## Ge5Te4Se in C2/m, (11-1) surface, ending in half a plane of Ge over Te and, on the other side, ending in half a plane of Ge over Te, Ge and Se
r²SCAN+rVV10 results
mean direction-averaged surface stress (tensile positive): -0.3 N/m

## orthorhombic CCoFe2Sn in Cmmm
r2SCAN results
shear modulus: 83.8 GPa
E-modulus: 216 GPa
Poisson's ratio ν: 0.29
density ρ: 8.49 g/cm^3
bulk modulus (K): 171 GPa
AU: 0.31

## La2CoN3 in Immm
r²SCAN+SOC results
orbital moment of Co for c-axis magnetisation: 0.065 Bohr magnetons
orbital magnetic moment of cobalt with spins along the b axis: 0.071 Bohr magnetons

## triclinic Li4O12Ta3Te in P1
r2SCAN results
transport spin polarisation Pt (negative for minority spin): 0.00 %
smallest principal value of the plasma frequency tensor: 1.73 eV
intraband plasma frequency maximised over crystal directions: 1.89 eV
ρλ figure of merit: 49.0 10⁻¹⁶ Ω m²
ρλ along the best axis: 44.0 10⁻¹⁶ Ω m²
ρ0λ along the worst transport axis: 52.4 10⁻¹⁶ Ω m²

## triclinic CdCl14Fe in P1
r²SCAN+rVV10 results
zz component of the Cd electric-field-gradient tensor in its principal axis system: 10.3 ×10²¹ V/m²
quadrupole asymmetry parameter for cadmium: 0.99
zz component of the Fe electric-field-gradient tensor in its principal axis system: 4.54 ×10²¹ V/m²
quadrupole asymmetry parameter for iron: 0.76

## Hf6PdSb2 in P-62m
r2SCAN results
nearest-neighbour bond length d(Hf–Pd): 2.67 Å
nearest-neighbour bond length d(Hf–Sb): 2.96 Å

## monoclinic LiOH·H2O in C2/m
HSE06 results
calculated Eg^dir: 6.76 eV

## monoclinic AlHTe in C2/m
r²SCAN+rVV10 results
V/N: 20.9 Å^3/atom

## trigonal C2Sc3 in P-3m1
HSEsol+SOC results
calculated VBM–CBM gap: 0.00 eV

## triclinic Al17N3O21 in P1, electrons as charge carriers
r²SCAN+SOC results
largest ratio of power factor to scattering time at 300 K: 2.6 ×10¹⁰ W/(m K² s)
largest ratio of power factor to scattering time at 600 K: 7.2 ×10¹⁰ W/(m K² s)
largest ratio of power factor to scattering time at 900 K: 13 ×10¹⁰ W/(m K² s)

## Fe7Co4Ga in P-1
r²SCAN+DMFT at 600 K with a fixed double counting results
magnetic-ion PDOS normalized to the total DOS at the poorer DMFT gap edge (0 when the gap is absent or determined by a wide band): 0.00 %
mean long-time local moment on iron in dynamical mean-field theory: 1.98 Bohr magnetons

## orthorhombic Al8FeRh2 in Immm
r²SCAN+rVV10 results
remark: not the ground state
N(E) within ~0.4 eV of EF: 0.221 states/eV per atom
spin polarization ratio near the Fermi energy: 24.84 %
maximum atom-resolved spin moment: 1.740 Bohr magnetons

## monoclinic PtTe5 in P2/m
r2SCAN results
bulk modulus: 35 GPa

## Mg3Mn2N4 in P42/n
r2SCAN results
density ρ: 4.22 g/cm^3
energy above the lowest-energy combination of other phases: 48 meV atom⁻¹
cohesive energy: 4.20 eV per atom

## monoclinic Au4BaSn in C2/m
r2SCAN results
zz component of the Ba electric-field-gradient tensor in its principal axis system: -7.45 ×10²¹ V/m²
quadrupole asymmetry parameter for barium: 0.22
Ba NQCC (absolute value): 42.5 MHz
frequency of the uppermost Ba NQR line: 21.4 MHz
zz component of the Sn electric-field-gradient tensor in its principal axis system: 6.33 ×10²¹ V/m²
quadrupole asymmetry parameter for tin: 0.54

## Ba2CuO2I in P21/m
r²SCAN+rVV10 results
conduction-band density-of-states effective mass: 1.8 mₑ
Nc at 300 K: 6.2e+19 per cm³
gap to the next-higher conduction band: 0.00 eV
effective mass (holes): 17 mₑ
hole density-of-states effective mass: 15 mₑ
VB effective density of states at 300 K: 1.4e+21 per cm³